Simulation summary

We ran r2SCAN on tetragonal ZnGa<sub>3</sub> (space group P4/mmm) and found that its volume is 16.9 Å³/atom.